Calculated properties

## Ta2HfW5 (space group Pmm2)
r2SCAN+SOC results
unit cell volume: 137.4 Å³
number of formula units Z: 1
volume per atom: 17.17 Å³

## Bi3Se4 (space group R-3m)
r2SCAN+D4 results
unit cell volume (hexagonal axes, Z = 3): 615.4 Å³

## KInGeO4 (space group P21/m)
r²SCAN results
unit cell volume (Z = 2): 218.4 Å³

## AuHSe (space group Aem2)
rVV10 results
unit cell volume: 252.0 Å³
number of atoms in the cell: 12

## Ba3Au4In4 (space group Immm)
r²SCAN results
unit cell volume: 639.1 Å³
number of atoms in the cell: 22
volume per atom: 29.05 Å³

## MgZn2HgSe4 (space group Pmm2)
r²SCAN results
unit cell volume: 201.3 Å³
number of formula units Z: 1
volume per atom: 25.16 Å³

## TiMo5RuAg (space group Pmm2)
PBEsol results
unit cell volume: 122.1 Å³
number of formula units Z: 1

## C7H6BFO2 (space group P-1)
r2SCAN+rVV10 results
unit cell volume (Z = 2): 317.2 Å³

## Y2ScRhSe6 (space group P21/c)
r²SCAN results
unit cell volume (Z = 2): 455.8 Å³

## Co3Ge7 (space group Im-3m)
r²SCAN results
unit cell volume: 576.0 Å³
number of atoms in the cell: 40

## SrMoO4 (space group I4/mcm)
r²SCAN results
unit cell volume: 349.6 Å³
number of atoms in the cell: 24

## NaCaAs (space group F-43m)
PBEsol results
unit cell volume: 325.7 Å³
number of formula units Z: 4

## MgCo2B2 (space group I4/mmm)
r²SCAN results
unit cell volume (Z = 2): 96.10 Å³

## LaSc4 (space group I4/mmm)
r²SCAN results
unit cell volume: 272.9 Å³
number of formula units Z: 2

## Al6As2PSb3 (space group Pmm2)
PBEsol results
unit cell volume: 305.6 Å³
number of formula units Z: 1
volume per atom: 25.46 Å³

## ZrTaSi2Te2 (space group Imma)
r2SCAN+rVV10 results
unit cell volume (24 atoms): 522.3 Å³

## DyPt2ZnSi (space group P4/nmm)
PBE results
unit cell volume: 179.1 Å³
number of formula units Z: 2

## TbSc2Ni3Sb3 (space group I-4m2)
r²SCAN results
unit cell volume: 351.5 Å³
number of atoms in the cell: 18

## MgZn2O3 (space group Cmc21)
PET-OMAD-S+D3(BJ) (machine-learned potential) results
unit cell volume: 278.8 Å³
number of atoms in the cell: 24

## Cd3HgS3Te (space group P1)
r²SCAN results
unit cell volume (8 atoms): 222.9 Å³

## Si3Ge5 (space group P-43m)
LDA results
unit cell volume: 171.7 Å³
number of formula units Z: 1

## CdIn2Te4 (space group C2)
PBE results
unit cell volume (14 atoms): 522.3 Å³

## TaIr2In (space group Fm-3m)
AM05 results
unit cell volume: 259.7 Å³
number of formula units Z: 4

## C6H10O2N2·H2O (space group P-1)
r2SCAN+rVV10 results
unit cell volume (Z = 2): 368.9 Å³

## ZrTiS6 (space group Pm)
HSE06+D3 results
unit cell volume: 158.6 Å³
number of formula units Z: 1

## Sn3STe2 (space group I4/mmm)
PBE results
unit cell volume (Z = 2): 362.4 Å³

## DyYb (space group P-6m2)
r²SCAN results
unit cell volume: 65.28 Å³
number of formula units Z: 1
volume per atom: 32.64 Å³

## BaSr3O4 (space group Pm-3m)
r²SCAN results
unit cell volume: 146.5 Å³
number of formula units Z: 1

## Zr2N2Te (space group P63/mmc)
AM05 results
unit cell volume: 163.0 Å³
number of formula units Z: 2

## Ni3Ir13 (space group Amm2)
r²SCAN results
unit cell volume (Z = 2): 438.4 Å³
volume per atom: 13.70 Å³

## BeBON (space group R3m)
r²SCAN results
unit cell volume (hexagonal axes, 12 atoms): 76.08 Å³
volume per atom: 6.340 Å³

## Li4Sc3US8 (space group R-3m)
r²SCAN results
unit cell volume (hexagonal axes, 48 atoms): 901.4 Å³
volume per atom: 18.78 Å³